DFT results

With phonons at Γ and the response to a field (r2SCAN+U), we obtain for Tl2Ni2O7 [Imma] an effective PO phonon energy ħω_PO of 17 meV.